Computed values

We ran r²SCAN+rVV10 with HSE06 band edges on a Th(110)/LaCuOSe(100) stack (remark: this method failed a lab check: a barrier's change between two metals on one substrate) and found that its n-SBH is 1.05 eV and its p-SBH is 1.58 eV.